Calculated properties

1. Zr5Ru4Al [P4/mmm]: DFT-r2SCAN electric field gradient Vzz at Al -0.60 ×10²¹ V/m², EFG asymmetry parameter η at the Al site 0.00, magnitude of the Al quadrupole coupling constant 2.14 MHz, highest NQR transition frequency for Al 0.641 MHz
2. Ac(CN2)Br [P21/m]: r²SCAN+SOC r2SCAN Eg w/ SOC 4.22 eV
3. DyPtGa [Pnma]: DFT-r2SCAN bulk resistivity times mean free path along the axis where the product is largest 22.6 ×10⁻¹⁶ Ω m²
4. mullite-type Bi2Al4O9, bismuth vacancy: r²SCAN with HSE06 band edges 0–0 transition energy for electron capture starting from charge state -2 1.94 eV, relaxation energy for electron capture in charge state -2 1.43 eV, average phonon energy for electron capture in charge state -2 68 meV, lower-bound Huang-Rhys factor for capture of an electron by the defect with charge -2 21.0, classical nonradiative multiphonon (NMP) barrier for electron capture in charge state -2 0.05 eV
5. Mg7Au2Sn [I4/mmm]: DFT-r2SCAN mass per unit volume 5.22 g/cm^3, signed distance to the hull of all other phases (positive above) 40 meV atom⁻¹, cohesive energy per atom 2.57 eV atom⁻¹, DOS(EF) 0.31 per eV per atom
6. HfVGe [P4/nmm]: DFT-r2SCAN Hf 5d orbital occupancy per atom 3.1, mean energy of the filled hafnium 5d states measured from the Fermi level -2.19 eV, V 3d orbital occupancy per atom 4.0, mean energy of the filled vanadium 3d states measured from the Fermi level -1.65 eV, Ge 4s orbital occupancy per atom 1.3, mean energy of the filled germanium 4s states measured from the Fermi level -9.46 eV
7. LaAgGeTe3 [P21/m]: r²SCAN+rVV10 mean onsite force constant of the silver atoms 58 N/m, mean onsite force constant of the lanthanum atoms 84 N/m, mean onsite force constant of the germanium atoms 47 N/m, mean onsite force constant of the tellurium atoms 76 N/m
8. GdPd2Ge2(1 0 3) slab [I4/mmm], outermost layer Pd, subsurface Ge: DFT-r2SCAN outward displacement of the outermost Pd atoms relative to the slab centre -0.39 Å
9. SrCaLaBiO6 [Pc]: r²SCAN shifted to the HSE06 gap n∞ 1.99, electronic dielectric constant 3.98, refractive index at 589 nm 2.04, optical anisotropy Δn in the long-wavelength limit 0.031, double refraction for 589 nm light 0.033, Abbe number 26
10. LaCo2Ru [R-3m]: DFT-r2SCAN real relative permittivity (n² − k²) at 633 nm 2.7, Im(ε) at 633 nm 29
11. Cs2NaP [P63/mmc]: DFT-PBEsol average volume per atom 37.6 A^3/atom
12. IrP3O9 [Cc]: DFT-r2SCAN G 40.3 GPa, tensile modulus 102 GPa, negative ratio of transverse to axial strain 0.27, mass per unit volume 4.44 g/cm^3, bulk modulus 69.5 GPa, universal elastic anisotropy index 1.1
13. Rb3WCl2F6 [P-3m1]: r²SCAN+U electric field gradient Vzz at Rb 3.34 ×10²¹ V/m², EFG asymmetry parameter η at the Rb site 0.38, magnitude of the Rb quadrupole coupling constant 10.8 MHz, highest NQR transition frequency for Rb 5.53 MHz, electric field gradient Vzz at W -27.6 ×10²¹ V/m², EFG asymmetry parameter η at the W site 0.01
14. BaSn3O4(11-20) slab [P-62c], outermost layer half a plane of Sn, subsurface half a plane of O, half a plane of Sn and BaO, from the bulk band edges: DFT-r2SCAN E_vac − E_CBM 2.06 eV
15. Hf3Ru [Immm]: SevenNet-l3i5 (machine-learned potential) (remark: without LO-TO splitting) maximum zone-center phonon frequency (no LO-TO splitting) 174 1/cm
16. K2CeReO6 [P4mm]: r²SCAN+U magnitude of ms(Ce) with SOC 0.19 μB, magnitude of ms(Re) with SOC 0.20 μB
17. Cs2Li4LaAcAs4 [C2/m]: DFT-PBEsol formation enthalpy -0.89 eV atom⁻¹
18. Ca6AgIn2 [P42/mnm]: DFT-r2SCAN plasma energy ħω_p 1.76 eV, RMS Fermi velocity 3.52 ×10⁵ m/s, λ × ρ0 58.7 ×10⁻¹⁶ Ω m², lowest plasma frequency ωp 1.37 eV, maximum Drude plasma frequency 1.92 eV, product of bulk resistivity and mean free path (ρ0λ) along the optimal axis 51.9 ×10⁻¹⁶ Ω m²
19. Ca5Si2O8(SO4) [Pnma]: DFT-r2SCAN incompressibility 80 GPa
20. demicheleite-(I) (BiSI) [Pnma], on the r2SCAN+rVV10 structure: B3LYP (remark: it relaxed far from the starting structure) calculated band gap 2.84 eV [observed: optical gap 1.58 eV (light polarised E perpendicular to c)]
21. Mo3CrAl2C2 [P3m1], +2.25% shear strain between [1-100] and [11-20]: DFT-PBEsol DOS near EF (about ±0.2 eV) 0.654 states/eV per atom, E_strain 2.683 meV atom⁻¹, τ 2.957 GPa
22. BaNiPb2 [Cmcm]: DFT-PBEsol average volume per atom 27.3 A^3/atom
23. SrMg4Ga2 [Cmmm]: DFT-r2SCAN real relative permittivity (n² − k²) at 633 nm -11, Im(ε) at 633 nm 22
24. PbSbO2Cl [I4mm]: ensemble Monte Carlo (on r²SCAN's valleys corrected by HSE06) average electron velocity over the first 50 nm at 100 kV/cm 0.40 10⁷ cm/s, electron drift velocity vd at E = 100 kV/cm 0.41 10⁷ cm/s
25. FrPt(SO4)2 [P-1]: DFT-r2SCAN separation of the two highest valence bands in the VBM spin channel 0.12 eV
26. GeSe2 [P41212]: DFT-PBEsol lowest zone-center optical phonon frequency (negative if imaginary) 35.78 1/cm, mean electronic dielectric constant ε∞ 9.552, directionally averaged long-wavelength refractive index 3.091 [observed: GeSe2 (phase not stated): refractive index 2.65 (at 589 nm, least principal value)]
27. La4As2O3S6 [Iba2]: DFT-HSE06 calculated minimum direct band gap 2.82 eV, calculated fundamental gap including spin–orbit effects 2.72 eV
28. InAl2PAs2 [Immm]: DFT (LDA) (remark: without LO-TO splitting) maximum zone-center phonon frequency (no LO-TO splitting) 290 1/cm
29. VCoNiGa [I-4m2]: DFT-r2SCAN Ga 4s orbital occupancy per atom 1.2, mean energy of the filled gallium 4s states measured from the Fermi level -8.18 eV, Ga 4p orbital occupancy per atom 2.8, mean energy of the filled gallium 4p states measured from the Fermi level -4.12 eV
30. TlCd2PaO6 [R3]: DFT-HSE06 calculated minimum direct band gap 3.32 eV, calculated fundamental gap including spin–orbit effects 2.83 eV, calculated minimum vertical band gap in the presence of SOC 3.31 eV
31. Y2ScMg3 [P4/mmm]: DFT-r2SCAN Fermi-level density of states 0.93 per eV per atom
32. Ti4Pd4Cu4Ga2AlIn [I-42m]: AM05 (remark: doubtful: it includes the strain energy of another functional's geometry) formation enthalpy -0.49 eV atom⁻¹